Simulation summary

| compound | symmetry | theory | result |
|---|---|---|---|
| K$_{3}$TaSe$_{4}$ | Pnma | r²SCAN+rVV10 shifted to the HSE06 gap | refractive index at 589 nm (along a) 2.29; refractive index at 589 nm (along b) 2.32; refractive index at 589 nm (along c) 2.28 |
| Fr(O$_{2}$)$_{4}$ | Immm | r²SCAN shifted to the HSE06 gap | refractive index at 589 nm (along a) 2.71; refractive index at 589 nm (along b) 4.00; refractive index at 589 nm (along c) 1.80 |
| BaMgCdF$_{6}$ | Imma | r²SCAN shifted to the HSE06 gap | refractive index at 589 nm (along a) 1.52; refractive index at 589 nm (along b) 1.53; refractive index at 589 nm (along c) 1.51 |
| delafossite YbAgO$_{2}$ | - | r²SCAN shifted to the HSE06 gap | refractive index at 589 nm (across c) 2.07; refractive index at 589 nm (along c) 2.00 |